{"compound": "Na(110) (Im-3m)/GdVO4(100) (I41/amd)", "method": "r2SCAN+rVV10", "shortest distance across [Å]": 2.31, "interface dipole [eV]": -1.54}
{"compound": "PtSe2(0001) (P-3m1)/Bi2Se3(0001) (R-3m)", "method": "r2SCAN+rVV10", "shortest distance across [Å]": 3.39, "interface dipole [eV]": -0.19}
{"compound": "Fm-3m TiN(100) on Fm-3m GeTe(100)", "method": "r2SCAN+rVV10", "shortest distance across [Å]": 2.93, "interface dipole [eV]": -1.12}
{"compound": "Pm-3m FeCo(110) on C2/m As2Te3(001)", "method": "r2SCAN+rVV10", "shortest distance across [Å]": 2.36, "interface dipole [eV]": 0.73}
{"compound": "Pd2Si(10-10) (P-62m)/TiN(100) (Fm-3m)", "method": "r2SCAN+rVV10", "shortest distance across [Å]": 2.21, "contact potential [eV]": 1.83}
{"compound": "TaN(100) (Fm-3m)/TeO2(101) (P41212)", "method": "r2SCAN+rVV10", "shortest distance across [Å]": 1.87, "interface dipole [eV]": -0.98}
{"compound": "Pd2Si(10-10) (P-62m)/LuNbO4(110) (C2/c)", "method": "r2SCAN+rVV10", "shortest distance across [Å]": 1.71, "interface dipole [eV]": 1.57}
{"compound": "R-3m Sb2Te3(0001) on Fd-3m Si(111)", "method": "r2SCAN+rVV10", "shortest distance across [Å]": 2.62}
{"compound": "Co2FeAl(111) (Fm-3m)/RbTmO2(0001) (R-3m)", "method": "r2SCAN+rVV10", "shortest distance across [Å]": 3.81, "interface dipole [eV]": 2.89}